Computed values

## Ba₂Pt₆SiP [R-3m, No. 166]
DFT-r2SCAN results
remark: metallic, and in good metals electrons carry most of the heat
K/G: 3.52
speed of sound (longitudinal): 3.86 km s⁻¹
vt: 1.75 km s⁻¹
average speed of sound: 1.97 km s⁻¹
characteristic Debye temperature Θ: 215 K
κph,min: 0.55 W m⁻¹ K⁻¹

## HfZr5Zn4 [P4/mmm]
DFT-r2SCAN results
remark: metallic, and in good metals electrons carry most of the heat
K/G: 2.22
speed of sound (longitudinal): 4.80 km s⁻¹
vt: 2.55 km s⁻¹
average speed of sound: 2.85 km s⁻¹
characteristic Debye temperature Θ: 316 K
κph,min: 0.76 W m⁻¹ K⁻¹

## BaIrCuZn intermetallic [R3m, No. 160]
DFT-r2SCAN results
remark: metallic, and in good metals electrons carry most of the heat
K/G: 2.78
speed of sound (longitudinal): 3.52 km s⁻¹
vt: 1.73 km s⁻¹
average speed of sound: 1.95 km s⁻¹
characteristic Debye temperature Θ: 205 K
κph,min: 0.48 W m⁻¹ K⁻¹

## Sc2RhB6 [Pbam]
DFT-r2SCAN results
remark: metallic, and in good metals electrons carry most of the heat
K/G: 1.22
speed of sound (longitudinal): 9.65 km s⁻¹
vt: 6.04 km s⁻¹
average speed of sound: 6.65 km s⁻¹
characteristic Debye temperature Θ: 934 K
κph,min: 2.7 W m⁻¹ K⁻¹

## Sr₃CaPd intermetallic [Cm, No. 8]
DFT-r2SCAN results
remark: metallic, and in good metals electrons carry most of the heat
K/G: 1.90
speed of sound (longitudinal): 2.98 km s⁻¹
vt: 1.66 km s⁻¹
average speed of sound: 1.85 km s⁻¹
characteristic Debye temperature Θ: 160 K
κph,min: 0.30 W m⁻¹ K⁻¹

## sodium neodymium tungsten oxide Na₅NdW₄O₁₆ [I4₁/a, No. 88]
DFT-r2SCAN results
K/G: 2.44
speed of sound (longitudinal): 3.89 km s⁻¹
vt: 2.01 km s⁻¹
average speed of sound: 2.25 km s⁻¹
characteristic Debye temperature Θ: 273 K
κph,min: 0.73 W m⁻¹ K⁻¹

## zirconium tantalum carbide ZrTaC₂ [P4/mmm, No. 123]
DFT-r2SCAN results
remark: metallic, and in good metals electrons carry most of the heat
K/G: 1.36
speed of sound (longitudinal): 7.40 km s⁻¹
vt: 4.51 km s⁻¹
average speed of sound: 4.98 km s⁻¹
characteristic Debye temperature Θ: 649 K
κph,min: 1.7 W m⁻¹ K⁻¹

## indium titanium oxide In₂Ti₂O₇ [C2/m, No. 12]
DFT-r2SCAN results
K/G: 3.11
speed of sound (longitudinal): 6.49 km s⁻¹
vt: 3.08 km s⁻¹
average speed of sound: 3.47 km s⁻¹
characteristic Debye temperature Θ: 432 K
κph,min: 1.2 W m⁻¹ K⁻¹